Computed values

Zr$_3$Au$_2$In (space group P4/mmm, No. 123) | PET-MAD-S 1.6 (machine-learned potential) | conventional cell volume (6 atoms) 122.2 Å³
Tl$_4$Ag$_2$Hg$_5$Te$_8$ (space group P$\bar{1}$, No. 2) | r2SCAN+rVV10 | conventional cell volume (Z = 1) 587.1 Å³ | volume per atom 30.90 Å³
Sr3GeO5 (space group I4cm) | r2SCAN meta-GGA | conventional cell volume (36 atoms) 533.2 Å³
Mn2Pd5Sn (space group Pbam) | r2SCAN meta-GGA | conventional cell volume (16 atoms) 249.3 Å³
Ba2ScTaO6 (space group P4/mmm) | r2SCAN meta-GGA | conventional cell volume 140.5 Å³ | number of formula units Z 1 | volume per atom 14.05 Å³
Zr$_3$TaGe$_2$ (space group P$\bar{3}$m1, No. 164) | DFT (PBEsol) | conventional cell volume 110.3 Å³ | number of atoms in the cell 6
Ti2NiAu (space group P4mm) | HSE06 hybrid DFT | conventional cell volume (4 atoms) 60.11 Å³ | volume per atom 15.03 Å³
Ta$_4$CoW$_5$ (space group P4/mmm, No. 123) | r2SCAN+rVV10 | conventional cell volume 160.5 Å³ | number of atoms in the cell 10
PdCuAl$_4$ (space group P4/mmm, No. 123) | PET-OMat-S (machine-learned potential) | conventional cell volume (Z = 1) 101.8 Å³ | volume per atom 16.97 Å³
MgCdZn2Te4 (space group R3m) | r2SCAN meta-GGA | conventional cell volume (hexagonal axes) 755.9 Å³ | number of formula units Z 3
BiP$_3$ (space group R3, No. 146) | MACE-MPA-0 (machine-learned potential) | conventional cell volume (hexagonal axes, Z = 3) 289.8 Å³ | volume per atom 24.15 Å³
GaAlNSb (space group P3m1) | rVV10 | conventional cell volume 79.32 Å³ | number of atoms in the cell 4 | volume per atom 19.83 Å³
MoSeTe (space group R3m, No. 160) | PET-OMat-S+D3(BJ) (machine-learned potential) | conventional cell volume (hexagonal axes, 9 atoms) 195.2 Å³
zinc oxide (space group P6$_3$mc, No. 186) | DFT (PBE) | conventional cell volume (Z = 10) 246.3 Å³
Ti$_2$NbMo$_5$ (space group I4/mmm, No. 139) | r2SCAN meta-GGA | conventional cell volume 254.3 Å³ | number of atoms in the cell 16
Cu2AgZn (space group P4/mmm) | PET-OMat-S (machine-learned potential) | conventional cell volume (Z = 1) 55.57 Å³ | volume per atom 13.89 Å³
Ag$_2$AuSb$_4$ (space group C2/m, No. 12) | DFT (PBEsol) | conventional cell volume (Z = 2) 338.4 Å³
Sc$_2$HfTe$_4$ (space group Cmmm, No. 65) | DFT (PBEsol) | conventional cell volume 373.4 Å³ | number of atoms in the cell 14 | volume per atom 26.67 Å³
Cu2MgSnTe4 (space group I-42m) | HSE06 hybrid DFT | conventional cell volume 483.2 Å³ | number of atoms in the cell 16
Cs$_3$SeO$_4$H (space group P$\bar{4}$3m, No. 215) | DFT (PBEsol) | conventional cell volume (9 atoms) 222.2 Å³ | volume per atom 24.69 Å³
Zn$_8$InO$_5$(BO$_3$)$_2$(OH)$_3$ (space group C2, No. 5) | r2SCANh | conventional cell volume (56 atoms) 702.8 Å³ | volume per atom 12.55 Å³
NbRu$_3$ (space group I4/mmm, No. 139) | DFT (PBEsol) | conventional cell volume (8 atoms) 114.6 Å³
MgIn$_4$GaO$_8$ (space group R3m, No. 160) | r2SCAN meta-GGA | conventional cell volume (hexagonal axes) 541.6 Å³ | number of formula units Z 3
LaAmCl6 (space group P-6) | r2SCAN+rVV10 | conventional cell volume 204.2 Å³ | number of atoms in the cell 8
ZrTa2Nb3N6 (space group Pm) | SevenNet-l3i5 (machine-learned potential) | conventional cell volume (Z = 1) 132.6 Å³
Cd2ZnS3 (space group C2) | DFT (PBEsol) | conventional cell volume (Z = 4) 544.6 Å³ | volume per atom 22.69 Å³
ZrPtPd2 (space group P4/mmm) | HISS | conventional cell volume (4 atoms) 63.54 Å³
Si$_2$OS$_3$ (space group P$\bar{3}$1m, No. 162) | HSE06+D3 | conventional cell volume (Z = 2) 243.2 Å³
HfZrCN (space group P4/mmm, No. 123) | DFT-LDA | conventional cell volume 47.27 Å³ | number of formula units Z 1
NbIn$_5$Al (space group P$\bar{1}$, No. 2) | r2SCAN meta-GGA | conventional cell volume 1674 Å³ | number of formula units Z 10
thortveitite-type copper pyroarsenate | r2SCAN meta-GGA | conventional cell volume 272.4 Å³ | number of formula units Z 2 | volume per atom 12.38 Å³
ZnWSe4 (space group Pnc2) | PET-OMAD-S (machine-learned potential) | conventional cell volume (12 atoms) 248.5 Å³